Computed values

hybrid DFT (HSE06) gives migration of the tungsten interstitial in monoclinic O₂Zr (q = +6) (remark: r2SCAN's barrier changed by -0.81 eV from the smaller supercell to the larger, so it may not be converged in the cell's size; The r2SCAN search in 96 sites also met a path whose top is at only about 2.0 eV) a migration energy along [1 0 1] of 2.23 eV.

MACE-MPA-0 (machine-learned potential) predicts that AlMnNiPt (F4̄3m, #216) has a wavenumber of the lowest-lying optical phonon at the Brillouin zone centre (negative if imaginary) of 130.7 cm⁻¹.

hybrid DFT (HSE06) gives the (11-1) surface of AgInTeSe (Cc) (ending in Te over In, Te and In, from the bulk band edges) a surface electron affinity of 4.66 eV.

r2SCAN+D3(BJ) gives a sheet of WMoS3Te (Cm) (1 layer) a cleaving energy of 0.46 J/m².

hybrid DFT (HSE06) gives O₆PtSr₄ (Cmce, #64) a computed band gap of 4.02 eV.

r2SCAN shifted to the HSE06 gap gives Ag3Sc3ZrSe8 (R-3m) a computed E_onset − Eg of 0.33 eV, a photon energy at which the direct absorption coefficient reaches 10 μm⁻¹ of 2.48 eV, a direct absorption coefficient at 589 nm of 2.5 per μm and an ideal solar conversion efficiency of a 0.5 micron thick PV cell without phonon-assisted absorption of 19.5 %.

DFT (LDA) predicts that CaO₆Sc₂Sn (R3, #146) (remark: doubtful: it includes the strain energy of another functional's geometry) has a formation energy per atom of -3.26 eV per atom.

DFT (r2SCAN) gives Au₃Ga₂In (P2₁/m, #11) a volume-normalised absorption cross-section of a small spherical particle in water over 400–700 nm of 13 μm²/μm³ and a volume-normalised absorption cross-section of a small spherical particle in water over 700–1350 nm of 2.8 μm²/μm³.

DFT (r2SCAN) gives Co₄Ga₂La₃ (C2/m, #12) a principal component of the electric field gradient at the gallium site of 8.70 ×10²¹ V/m², a gallium electric field gradient (EFG) asymmetry parameter of 0.33, a size of the Ga NMR quadrupolar coupling CQ of 36.0 MHz and a frequency of the uppermost Ga NQR line of 18.3 MHz.

DFT (r2SCAN) predicts that Fe3Rh2Ir3 (Pmmm) has a Drude plasma frequency of 4.71 eV, a Fermi-surface rms average of vF of 3.55 ×10⁵ m/s, a resistivity–mean free path product (ρλ) of 8.54 ×10⁻¹⁶ Ω m², a lowest Drude plasma frequency of 4.22 eV, an ωp,max of 5.10 eV and a figure of merit ρλ along the optimal transport axis of 7.54 ×10⁻¹⁶ Ω m².

r2SCAN+rVV10 gives ClHMgS (P6₃mc, #186) a m*_DOS (electrons) of 0.43 mₑ, an effective DOS Nc (T = 300 K) of 7.2e+18 cm^-3, a gap to the next-higher conduction band of 1.00 eV, a valence-band hole effective mass of 2.3 mₑ, a density of states effective mass of holes of 5.7 mₑ and a 300 K effective density of valence-band states NV of 3.4e+20 cm^-3.

DFT (r2SCAN) gives AlCu₂InSSe₃ (P1, #1) (temp. 300 K) a cubic anharmonic force as a percentage of the harmonic force at classical thermal displacements of 22, a percent 4-phonon contribution to τ⁻¹ of heat-carrying phonons of 14 and a percentage contribution of tunneling to thermal conductivity of 2.

DFT (r2SCAN) gives alpha-B₂CuO₆Sr₂ (temp. 600 K) a cubic anharmonic force as a percentage of the harmonic force at classical thermal displacements of 21, a percent 4-phonon contribution to τ⁻¹ of heat-carrying phonons of 18 and a percentage contribution of tunneling to thermal conductivity of 23.

hybrid DFT (HSE06) predicts that a molybdenum atom occupying a titanium lattice site in InPt₉Ti₂ (P4/mmm, #123) (substitution level 1/4) (remark: doubtful: it includes the strain energy of another functional's geometry) has a substitution energy of 3.25 eV.

DFT (r2SCAN) predicts that Zr2PdCu3Al2 (P3m1) has a formation energy per atom of -0.50 eV per atom.

DFT (r2SCAN) gives Ni₂Pt (P2/m, #10) an average volume per atom of 12.4 A^3/atom.